First-principles data

| compound | symmetry | method | result |
|---|---|---|---|
| InSc3O | Pmmm, No. 47 | DFT (r2SCAN) | unit cell volume 90.08 Å³; number of atoms in the cell 5 |
| Sc2GeO5 | C2/c, No. 15 | DFT-PBEsol | unit cell volume 1208 Å³; number of atoms in the cell 96 |
| PdAcYSe2S | Cmcm, No. 63 | DFT (r2SCAN) | unit cell volume 567.8 Å³; number of atoms in the cell 24; volume per atom 23.66 Å³ |
| h-WO3 | P6/mmm, No. 191 | DFT (LDA) | unit cell volume 177.7 Å³; number of atoms in the cell 12 |